According to r2SCAN+U, Ba4 Cu1 O12 Re2 (space group C2/m) has a Cu-site V<sub>zz</sub> of -20.4 ×10²¹ V/m², a η<sub>Q</sub>(Cu) of 0.01, a magnitude of the Cu quadrupole coupling constant of 109 MHz, a frequency of the uppermost Cu NQR line of 54.4 MHz, a Re-site V<sub>zz</sub> of -13.6 ×10²¹ V/m² and a η<sub>Q</sub>(Re) of 0.28.